DFT results

Compound & Symmetry & System & Functional & n-type Seebeck coefficient S (10¹⁹ cm⁻³, 600 K, AMSET) [μV/K] \\
\hline
Hg2Se5 & C2 & temperature: 600, bands: hse06, carriers: electrons, doping: 19 & AMSET without the carriers' screening of phonons (r2SCAN's bands fitted to HSE06's, with spin-orbit coupling) & -478 \\